DFT results

SrTiPt2Al [I-4m2], germanium on the aluminum site, 1/5 substitution | r2SCAN+SOC | electronic density of states near the Fermi level (within about 0.4 eV) 0.786 states/eV per atom
Ba2AlAtO6 [Fm-3m] | r²SCAN | K_0 149 GPa
Cu2HgGeSTe3 [Cm] | HSE06 (remark: doubtful: it includes the strain energy of another functional's geometry) | ΔE_f -0.25 eV/atom
SrY2Si3O10 [P-1], Sr vacancy | r2SCAN with HSE06 band edges | zero-phonon transition energy for electron capture by the q = -1 defect 4.95 eV | Franck–Condon relaxation energy on electron trapping by the -1 charge state 1.40 eV | mean phonon energy ħω for electron capture at q = -1 69 meV | S (Huang–Rhys, lower bound) for e⁻ capture at q = -1 20.3 | configuration-coordinate crossing-point barrier for electron capture by the -1 charge state 2.24 eV | luminescence band maximum for radiative capture of an electron by the defect with charge -1 3.55 eV
HfTiBiP [P-3m1] | r²SCAN | n(Hf 5d) per atom summed over filled states 3.2 | band center ε_5d − E_F of occupied Hf states -2.96 eV | n(Ti 3d) per atom summed over filled states 3.0 | band center ε_3d − E_F of occupied Ti states -2.05 eV | n(Bi 6s) per atom summed over filled states 1.7 | band center ε_6s − E_F of occupied Bi states -11.26 eV
AgBi2RuO8 [Cmmm] | r²SCAN (remark: may be too low, without LO-TO splitting) | upper limit of the phonon spectrum 670 cm⁻¹
KBe2CrF8 [R-3] | HSE06 | maximum absolute local magnetic moment on Cr (atomic-sphere integration) 2.44 Bohr magnetons
Ni(001) on orthorhombic perovskite-structured NaTaO3(001) | r2SCAN+rVV10 (remark: this method failed a lab check: a work of adhesion's change between two substrates) | interfacial cleavage energy 1.40 J m-2 | work of adhesion W_ad (at most 2γ_metal) 1.40 J m-2 | θ_c 121 °
PdCu2Sn4 [R-3m] | r²SCAN | lowest zone-centre optic mode frequency (negative when imaginary) 58.33 cm⁻¹
P2TeSe6 [R3] | r2SCAN+rVV10 and r2SCAN | valence-band Fröhlich constant 1.77 | polaron binding energy for holes 38 meV | m* (hole polaron) 2.4 m₀ | effective LO phonon energy ħω_LO 21 meV
ThAl4C4 [I4/m] | HSE06 + SOC | σ_aa/τ at zero doping and T = 300 K 0.0025 ×10¹⁸ per Ω m s | σ_aa/τ at zero doping and T = 600 K 0.21 ×10¹⁸ per Ω m s | σ_aa/τ at zero doping and T = 900 K 1.2 ×10¹⁸ per Ω m s | σ_cc/τ at zero doping and T = 300 K 0.0033 ×10¹⁸ per Ω m s | σ_cc/τ at zero doping and T = 600 K 0.32 ×10¹⁸ per Ω m s | σ_cc/τ at zero doping and T = 900 K 2.0 ×10¹⁸ per Ω m s
ZrVP(1 0 0) surface [Pnma], top layer Zr, then V | r²SCAN | WF 3.18 eV
α-gallium nitride, carbon–oxygen complex (C(N)–O(N)) | HSE06 | net spin moment at charge +1 1 Bohr magnetons | net spin moment at charge 0 0 Bohr magnetons
VAl12 [Im-3], neutral aluminum self-interstitial, Al-rich limit, 52-atom supercell | r²SCAN (remark: doubtful) | E_form 1.60 eV
KVO2(SO4)·H2O [P212121] | r²SCAN | ΔE_f -1.82 eV/atom
C12H12Br2CdN2O2 [P-1], vacant carbon site, chemical potentials from equilibrium with the compound's decomposition products, position 2i, (x, y, z) = (0.41, 0.83, 0.52) | r2SCAN+rVV10 with HSE06 band edges (remark: further charges may be stable) | midgap formation energy 0.89 eV
Sc6NbTe2 [P-62m] | r²SCAN | color coordinate L* 78 | color coordinate a* -1 | b* coordinate in CIELAB colour space 10 | CIELAB chroma 10
BaAs3 [C2/m], uniaxial strain ∥ [001]: +2% | HSE06 | electronic density of states near the Fermi level (within about 0.2 eV) 0.018 states/eV per atom
NiPd2As2 [Ibam] | r²SCAN | Bader volume averaged over Ni sites 10.9 Å³ | Bader volume averaged over Pd sites 16.2 Å³ | Bader volume averaged over As sites 16.7 Å³
CuPt2F12 [P-1] | r2SCAN+rVV10 | total magnetic moment per atom 0.20 Bohr magnetons per atom
SrCuNb2O6F [I-4m2] | r²SCAN | electron density-of-states effective mass 1.5 m₀ | effective density of states for electrons at T = 300 K 4.6e+19 cm⁻³ | energy difference between the first and second conduction bands 0.01 eV | m_h* 8.3 m₀ | DOS effective mass m*_DOS (holes) 12 m₀ | effective DOS N_v (T = 300 K) 1.1e+21 cm⁻³
K6Pt3Ge2C16N18 [P1], dopants far apart | r2SCAN+SOC (remark: doubtful: it includes the strain energy of another functional's geometry) | pair interaction energy E_int (negative values indicate attraction) -0.699 eV
Y4Bi2AsSe [P2/m] | r2SCAN+rVV10 | Bader volume averaged over Y sites 16.6 Å³ | Bader volume averaged over Bi sites 42.0 Å³ | Bader volume averaged over As sites 35.4 Å³ | Bader volume averaged over Se sites 33.7 Å³
BaSrOTe [Cmcm] | r2SCAN+rVV10 | hull distance 96 meV/atom | cohesive energy 4.86 eV/atom | crystal density 5.04 g/cm³ | ΔE_f with SOC -2.479 eV/atom
Li3(TeO3)(OH) [P2_1/m], electrons | r2SCAN + SOC | Seebeck coefficient at 300 K and a carrier concentration of 1e+18 cm⁻³ -658 μV K⁻¹ | Seebeck coefficient at 300 K and a carrier concentration of 1e+19 cm⁻³ -460 μV K⁻¹ | Seebeck coefficient at 300 K and a carrier concentration of 1e+20 cm⁻³ -266 μV K⁻¹ | Seebeck coefficient at 300 K and a carrier concentration of 1e+21 cm⁻³ -95 μV K⁻¹
ThCo2Ge2 [I4/mmm] | r²SCAN | Co spin moment magnitude (with SOC) 1.03 Bohr magnetons | net spin moment μ_S from a spin-orbit calculation 1.90 μB per formula unit
Zr3IBr7 [P3m1] | HSE06 | calculated band gap of the monolayer 1.52 eV
ordered AgAl0.5Ga0.5O2 [P-6m2], periodic 2/2 multilayer | PET-OMAD-S+D3(BJ) (machine-learned potential) | K_0 166 GPa
Al0.6875Ga0.3125P0.625Sb0.375/AlAs on Al0.6875Ga0.3125P0.625Sb0.375(110) | HSE06 + SOC | barrier height for holes going from Al0.6875Ga0.3125P0.625Sb0.375 to AlAs 0.501 eV | calculated band gap of Al0.6875Ga0.3125P0.625Sb0.375 1.47 eV | calculated band gap of AlAs 1.96 eV
spinel ZnIn2O4 [Fd-3m], (100) surface | r²SCAN (remark: may be polar) | E_surf 1.53 J m-2
CeNiV2O8 [P-3m1] | r2SCAN+U | d_NN(V–O) 1.59 angstrom | d_NN(Ni–O) 2.11 angstrom | d_NN(Ce–O) 2.25 angstrom
LaMn3Ge2 [P63/mmc] | r²SCAN | net magnetization 0.32 T | spin polarization at the Fermi level -50 %